Simulation summary

1. MgRu<sub>2</sub>Si [Cmcm]: r2SCAN meta-GGA energy above the ground-state hull 21 meV per atom, cohesion energy 5.15 eV/atom, electronic density of states at the Fermi level N(E<sub>F</sub>) 0.38 per eV per atom, unenhanced Sommerfeld coefficient γ 3.64 mJ/(mol K²), volumetric mass density 7.46 g/cm3
2. Mg2NiAl3 [P63/mmc]: PBEsol+DMFT γ 5.148 mJ/(mol K²)